Calculations on Al2AsBa4Ge2P in Pm, No. 6 with mTASK yield a hole effective mass mh* harmonically averaged over directions of 0.311 m₀.

With PET-OMat, harmonic, on a structure that the potential relaxed and DFT didn't, we obtain for the lanthanum niobium germanide La3Nb2Ge2 in P4/nmm, No. 129 a minimum optical mode frequency at Γ from a machine-learning force field (MLFF, imaginary modes negative) of 20 cm⁻¹, a MLIP highest zone-center phonon frequency without the non-analytical correction of 232 cm⁻¹, a lowest phonon frequency at cell-doubling wavevectors from a machine-learning potential (negative if imaginary) of -32 cm⁻¹, a wavenumber of the largest imaginary mode from a machine-learned force field (written as negative, 0 if absent) of -32 cm⁻¹ and a MLIP maximum phonon frequency of 232 cm⁻¹.

Calculations on the (10-1) surface of PdAsO4 in P2/m with DFT (r2SCAN) yield a specific surface energy of 0.41 J/m².

With DFT (r2SCAN), we obtain for O vacancy in amorphous Ga2O3 (mean over sites) (remark: the same calculation in HSE06 failed its lab check; a learned potential made the glass) a double donor level (2+/+) above Ev of 2.50 eV, a donor level (+/0) above Ev of 1.54 eV, an acceptor level (0/−) above Ev of 3.71 eV, a double acceptor level (−/2−) above Ev of 3.03 eV, a transition level (2+/0) above Ev of 2.12 eV and a transition level (0/2−) above Ev of 3.37 eV.

Calculations on Bi7O6F9 in Aem2 with DFT (r2SCAN) yield an average Bader volume per Bi atom of 18.4 Å^3, an average Bader volume per O atom of 14.2 Å^3 and an average Bader volume per F atom of 14.6 Å^3.

With r2SCAN+rVV10, we obtain for the (041) surface of Li2B in Cmcm a specific surface energy of 0.65 J/m².

Calculations on molybdenite (molybdenum disulphide) in P6_3/mmc, No. 194 with r2SCAN+rVV10 and r2SCAN yield a position of the strongest infrared absorption band of 384 cm⁻¹, an infrared intensity IIR of the strongest IR-active phonon of 38.8 km/mol, a sum of IR intensities of 45.1 km/mol and a maximum polar LO phonon wavenumber of 471 cm⁻¹.

With DFT (r2SCAN), we obtain for AlGaInMnO6 in P31m, No. 157 a formation energy per atom of -2.25 eV atom⁻¹.

With DFT (LDA), we obtain for Cs4MoO4S4W in C2, No. 5 (remark: doubtful: it includes the strain energy of another functional's geometry) a formation energy referenced to the C2/c phases of Cs2MoO2S2 and Cs2WO2S2 of 0.054 meV/atom.

Calculations on Pu3Au4Al2 in C2/m with DFT (r2SCAN) yield an Al-site Vzz of 2.50 ×10²¹ V/m², a ηQ(Al) of 0.54, a size of the Al NMR quadrupolar coupling CQ of 8.85 MHz and a highest ν_NQR(Al) of 2.53 MHz.

With DFT (r2SCAN), we obtain for the radium zirconium tin oxide Ra2ZrSnO6 in Fm-3m, No. 225 ((001) biaxial strain, ε = +1%) a lowest ω_opt(Γ) (< 0 if imaginary) of 93.43 cm⁻¹, a direction-averaged optical dielectric constant of 4.389, a n_avg (long-wavelength limit, mean over directions) of 2.095 and a birefringence n∥ − n⊥ relative to the optic axis of -0.001.

With DFT (r2SCAN), we obtain for Se4TeZn5 in I-4m2, No. 119 an occupation n_3d per Zn atom of 10, an occupied Zn 3d band center relative to the valence band maximum of -6.70 eV, an occupation n_5s per Te atom of 1.9, an occupied Te 5s band center relative to the valence band maximum of -10.97 eV, an occupation n_5p per Te atom of 5.1 and an occupied Te 5p band center relative to the valence band maximum of -2.19 eV.

With r2SCAN+U, we obtain for the zinc manganese fluoride ZnMn2F6 in Pnnm, No. 58 a single-crystal elastic constant C44 of 27.4 GPa, a single-crystal elastic constant C55 of 18.4 GPa and a single-crystal elastic constant C66 of 25.7 GPa.

With DFT (r2SCAN), we obtain for the complex formed by a B substitutional and Co at an interstitial site in diamond cubic silicon an association energy for B_{Si}′ + Co_{i}• -> (B_{Si}–Co_{i})× (> 0 is attractive) of 0.48 eV.

Calculations on La6P3S2Se in C2/m, No. 12 with r2SCAN+rVV10 yield an occupation n_5d per La atom of 2.0, an occupation n_4f per La atom of 0.2, a La 4f-band center vs. EF (occupied states) of -2.46 eV, an occupation n_3p per P atom of 3.8, a P 3p-band center vs. EF (occupied states) of -2.59 eV and an occupation n_4p per Se atom of 4.5.

With DFT (r2SCAN), we obtain for Na2SrV4O12 in P4/nbm (at 300 K) a frequency ω at which the normalized cumulative κL of 100 nm grains reaches 50% of 57 cm⁻¹.

Calculations on the potassium copper mercury fluoride K2CuHgF6 in I4/m, No. 87 with DFT (r2SCAN) yield a conduction-band density-of-states effective mass of 2.2 m₀, an effective density of states at the conduction band edge at room temperature of 7.9e+19 cm^-3, an energy separation to the next conduction band of the same spin of 1.94 eV, a separation between the spin-up and spin-down conduction band minima of 0.56 eV, a valence-band hole effective mass of 2.9 m₀ and a hole density-of-states effective mass of 2.2 m₀.

With r2SCAN+rVV10, we obtain for the NiAs-type titanium arsenide(20-21) surface a specific surface energy of 1.67 J/m².

With DFT (r2SCAN), we obtain for Zr9Mo4O3 in P63/mmc a minimum zirconium–oxygen bond distance d_min of 2.23 Å and a nearest-neighbour spacing d(Mo–Mo) of 2.67 Å.

With DFT (r2SCAN), we obtain for Ti10RhSb5 in I422 an interband ε2 at 0.5 eV of 79, an interband ε2 at 0.75 eV of 61, an interband ε2 at 1 eV of 41, an interband ε2 at 1.25 eV of 33, an interband ε2 at 1.5 eV of 22 and an interband ε2 at 2 eV of 13.

Calculations on the Sr-Zn-Ga compound Sr4ZnGa in P4/mmm, No. 123 with r2SCAN+rVV10 yield a C_abs/V of a small sphere in water (400–700 nm) of 49 μm²/μm³ and a C_abs/V of a small sphere in water (700–1350 nm) of 6.9 μm²/μm³.

Calculations on the Sc-Mn-Fe-Co compound ScMnFe3Co in R3m, No. 160 with r2SCAN+rVV10 yield a calculated bandgap energy of 0.00 eV.

Calculations on AsHgP in R3m, No. 160 with r2SCAN+rVV10 and r2SCAN (remark: signs depend on the cell's orientation) yield a piezoelectric stress constant (e15) of -0.01 C m⁻², a piezoelectric stress constant (e22) of 0.10 C m⁻², a piezoelectric stress constant (e31) of -0.02 C m⁻² and a piezoelectric stress constant (e33) of 0.07 C m⁻².

With r2SCAN+U shifted to the HSE06 gap, we obtain for Mg30FeCrO32 in Pmmm a static refractive index n(0) of 1.70, a high-frequency dielectric constant ε∞ of 2.89, a n(589 nm) of 1.72, a birefringence in the long-wavelength limit of 0.003, a birefringence value (Δn) at λ = 589 nm of 0.004 and a constringence of 57.

With DFT (r2SCAN), we obtain for the Ti-V-Ga compound TiVGa2 in P4/mmm, No. 123 a perceptual lightness L* of 75, a redness (a*) of 0.00, a b* of 1 and a CIELAB chroma of 1.

Calculations on Ta on Y's site in M-YTaO4 in C2/c with r2SCAN with HSE06 band edges yield a zero-phonon line (ZPL) for hole capture at q = +1 of 3.98 eV, a Franck–Condon relaxation energy on hole trapping by the +1 charge state of 0.94 eV, an avg. phonon energy (h⁺ capture at q = +1) of 73 meV, a lower bound on the electron–phonon coupling strength (Huang–Rhys S) for hole capture at defect charge +1 of 12.9, a classical NMP hole-capture barrier (initial charge state +1) of 2.46 eV and a PL band maximum ħω_max for radiative capture of a VBM hole in charge state +1 of 3.04 eV.

With hybrid DFT (HSE06), we obtain for the strontium zinc titanium sulfide Sr2ZnTiS5 in Cmc2_1, No. 36 a calculated bandgap energy of 1.28 eV.

With PET-OMAD-S (machine-learned potential), we obtain for the cadmium mercury zinc sulfide CdHgZn3S5 in Imm2, No. 44 a lowest ω_opt(Γ) (< 0 if imaginary) of 31.65 cm⁻¹, a direction-averaged lattice contribution to the thermal conductivity at room temperature of 3.749 W/mK and a direction-averaged lattice contribution to the thermal conductivity at room temperature with every element isotopically pure of 3.891 W/mK.

Calculations on the 121Sb nuclear gamma resonance (NGR) spectrum of AgBi2SbTe4 in P2/m, No. 10 with r2SCAN+rVV10 yield a Sb Mössbauer shift δ (w.r.t. InSb) of -4.67 mm/s.

With DFT (r2SCAN), we obtain for Au8In2Sn in Immm an interband ε2 at 3 eV of 8.3 and an interband ε2 at 5 eV of 4.6.

Calculations on the (001) surface of manganese cobalt germanide Mn2CoGe in Imm2, No. 44 (outermost layer MnCo, subsurface MnGe and, on the other side, outermost layer MnGe, subsurface MnCo) with DFT (r2SCAN) yield a mean surface energy γ of 1.50 J/m² and an isotropic part of the mean tensile surface stress of 1.1 N/m.

Calculations on NbSi3C4 in R3m with DFT (LDA) (remark: doubtful: it includes the strain energy of another functional's geometry) yield a formation energy per atom of -0.03 eV atom⁻¹.